At the r²SCAN level, monoclinic SrVO2(PO4) [P2_1/c] shows a position of the strongest Raman peak of 845 cm^-1, an area % of the strongest Raman peak of 18, a differential Raman cross section per unit volume of the strongest line of 260 ×10⁻⁹ per cm per sr, a total Raman scattering efficiency S of 1400 ×10⁻⁹ per cm per sr and a Tr(ε_∞)/3 of 3.46.
At the r²SCAN level, tetragonal LaNiIrSnP [P4/nmm] shows a DOS(E_F) of 0.37 per eV per atom.
According to r²SCAN, As substituting for Sn in Ca2Pt2Sn [C2/m] (1 in 6) has an electronic density of states near the Fermi level (within about 0.4 eV) of 0.409 states/eV per atom.
According to HISS, tetragonal SbSO [I4/mmm] (-2% [110] uniaxial strain) has a frequency of the lowest Γ-point optical mode (negative values denote imaginary frequencies) of -128.6 cm^-1.
According to r²SCAN, Ga3Al [Imm2] has an average Bader charge of Ga of -0.20 e and an average Bader charge of Al of 0.61 e.
According to r²SCAN, tetragonal Ta4Nb3V [P4/mmm] has a V-site V_zz of -0.38 ×10²¹ V/m², a quadrupole asymmetry parameter for vanadium of 0.00, an absolute value of the nuclear quadrupole coupling constant of vanadium of 0.479 MHz and a highest NQR transition frequency for V of 0.103 MHz.
According to r²SCAN, NbFeGa [Imma] has a compression modulus of 163 GPa.
At the r²SCAN+U level, triclinic CsIn2MoF8 [P-1] shows a heat of formation of -2.69 eV atom⁻¹.